Calculated properties

r²SCAN+SOC predicts that n-type conduction in monoclinic AgInMgSe₃ (Cm) (remark: The undoped crystal's own electrons and holes change the coefficient by 10 μV/K or more up to 10¹⁸ per cm³ at 900 K, and the second set's often at heavier doping and lower temperature too. Those values hang on the gap, and on giving electrons and holes the same relaxation time. r2SCAN usually makes a gap too narrow. HSE06 gives these bands a gap of 1.21 eV) has a thermoelectric power at 600 K and a carrier density of 1e+18 cm⁻³ of -336 uV/K, a thermoelectric power at 600 K and a carrier density of 1e+19 cm⁻³ of -158 uV/K and a thermoelectric power at 600 K and a carrier density of 1e+20 cm⁻³ of -52 uV/K. r²SCAN+SOC gives free holes in cubic BeCd₃Te₄ (P-43m) a thermoelectric power at 600 K and a carrier density of 1e+18 cm⁻³ of 604 uV/K, a thermoelectric power at 600 K and a carrier density of 1e+19 cm⁻³ of 407 uV/K, a thermoelectric power at 600 K and a carrier density of 1e+20 cm⁻³ of 216 uV/K and a thermoelectric power at 600 K and a carrier density of 1e+21 cm⁻³ of 75 uV/K.